{"formula": "Fe₃Co₄Ge", "sg": "Im3̄m", "xc": "r2SCAN", "volume of the conventional unit cell (Z = 2) [Å³]": 185.1}
{"formula": "LiSbSe₂", "sg": "R3̄m", "xc": "PBEsol", "volume of the conventional unit cell (hexagonal axes) [Å³]": 268.8, "number of formula units Z": 3}
{"formula": "V₁₃Mo₃", "sg": "Amm2", "xc": "r2SCAN", "volume of the conventional unit cell [Å³]": 437.1, "number of atoms in the cell": 32}
{"formula": "PtNiCu₂", "sg": "Pmm2", "xc": "PBE", "volume of the conventional unit cell (4 atoms) [Å³]": 50.92}
{"formula": "Ca₂MnF₆", "sg": "I4/mmm", "xc": "r2SCAN+U", "volume of the conventional unit cell (18 atoms) [Å³]": 229.9}
{"formula": "BaAgB₃S₆", "sg": "Cc", "xc": "r2SCAN", "volume of the conventional unit cell [Å³]": 1003, "number of atoms in the cell": 44}
{"formula": "Al₃Ga₂N₅", "sg": "I4̄m2", "xc": "PBEsol", "volume of the conventional unit cell [Å³]": 216.6, "number of formula units Z": 2}
{"formula": "Ba₈Pd₃Cu", "sg": "R3̄m", "xc": "r2SCAN+rVV10", "volume of the conventional unit cell (hexagonal axes) [Å³]": 1602, "number of atoms in the cell": 36}
{"formula": "inverse perovskite Yb₃PbO", "xc": "r2SCAN", "volume of the conventional unit cell (Z = 1) [Å³]": 109.8}
{"formula": "TaNbCSe₂", "sg": "P3m1", "xc": "rev-vdW-DF2", "volume of the conventional unit cell [Å³]": 86.24, "number of formula units Z": 1}
{"formula": "BaWNF₅", "sg": "Pna2₁", "xc": "HSE06", "volume of the conventional unit cell [Å³]": 479.4, "number of atoms in the cell": 32, "volume per atom [Å³]": 14.98}
{"formula": "InBNP", "sg": "C2/m", "xc": "vdW-DF2", "volume of the conventional unit cell (16 atoms) [Å³]": 278.6}
{"formula": "HfS₂", "sg": "P6₃mc", "xc": "PBE+D3(BJ)", "remark": "doubtful", "volume of the conventional unit cell [Å³]": 130.9, "number of atoms in the cell": 6}
{"formula": "monoclinic FePO₄", "xc": "r2SCAN+U", "volume of the conventional unit cell [Å³]": 335.5, "number of atoms in the cell": 24}
{"formula": "Na₂Li₇As₃", "sg": "P3̄m1", "xc": "optB86b-vdW", "volume of the conventional unit cell (12 atoms) [Å³]": 188.0}
{"formula": "PoTeSe₄", "sg": "C2", "xc": "LDA", "remark": "doubtful: it relaxed to a cell whose proportions differ from the given one's by over 8%", "volume of the conventional unit cell (24 atoms) [Å³]": 631.6}
{"formula": "Hg₃S₂Se", "sg": "P3m1", "xc": "r2SCAN", "volume of the conventional unit cell (12 atoms) [Å³]": 326.2}
{"formula": "Al₂SeS₂", "sg": "R3m", "xc": "HSE06+D3", "volume of the conventional unit cell (hexagonal axes, Z = 3) [Å³]": 295.9}
{"formula": "CaAs₂O₆", "sg": "P3̄1m", "xc": "r2SCAN", "volume of the conventional unit cell [Å³]": 103.9, "number of formula units Z": 1}
{"formula": "VCl3", "sg": "R-3", "xc": "optB88-vdW", "volume of the conventional unit cell (hexagonal axes) [Å³]": 532.6, "number of atoms in the cell": 24}
{"formula": "CoTcO₃", "sg": "R3̄", "xc": "r2SCAN", "volume of the conventional unit cell (hexagonal axes) [Å³]": 318.0, "number of atoms in the cell": 30, "volume per atom [Å³]": 10.60}
{"formula": "Cu₅Hg", "sg": "Cmmm", "xc": "LDA", "volume of the conventional unit cell (Z = 2) [Å³]": 149.1}
{"formula": "NiPd₆Au₅", "sg": "Immm", "xc": "r2SCAN", "volume of the conventional unit cell (Z = 2) [Å³]": 377.5}
{"formula": "Zr₆C₅O", "sg": "C2/m", "xc": "r2SCAN", "volume of the conventional unit cell (Z = 2) [Å³]": 310.1}
{"formula": "RhV3O9", "sg": "P63/mmc", "xc": "r2SCAN", "volume of the conventional unit cell [Å³]": 507.8, "number of formula units Z": 2}
{"formula": "ScCu₄Be", "sg": "P6₃mc", "xc": "r2SCAN", "volume of the conventional unit cell [Å³]": 149.9, "number of formula units Z": 2}
{"formula": "Pa₅N₇Te₃", "sg": "P4/nmm", "xc": "r2SCAN", "volume of the conventional unit cell [Å³]": 564.6, "number of formula units Z": 2}
{"formula": "K₃RbCl₄", "sg": "Cmmm", "xc": "r2SCAN+D4", "volume of the conventional unit cell (16 atoms) [Å³]": 512.9}
{"formula": "LiCuTiO₃", "sg": "R3c", "xc": "HSE06", "volume of the conventional unit cell (hexagonal axes) [Å³]": 340.6, "number of atoms in the cell": 36}
{"formula": "TiCrC", "sg": "R3m", "xc": "SCAN", "volume of the conventional unit cell (hexagonal axes, 9 atoms) [Å³]": 101.2}
{"formula": "CaAl₂Ge₂", "sg": "P3̄m1", "xc": "PBEsol", "volume of the conventional unit cell [Å³]": 105.8, "number of formula units Z": 1, "volume per atom [Å³]": 21.15}
{"formula": "TiNbCoAl5", "sg": "P4/mmm", "xc": "PET-OMat-S (machine-learned potential)", "volume of the conventional unit cell [Å³]": 122.4, "number of atoms in the cell": 8}